(100) rock-salt ThAs surface
functional: the study of adsorption in HSE06+D4 (starting from r2SCAN's structures)
HSE06+D4 adsorption energy of hydrogen: 0.16 eV
HSE06+D4 adsorption energy of nitrogen: -0.40 eV
ΔE_H* − ΔE_N* at the HSE06-D4 level: 0.56 eV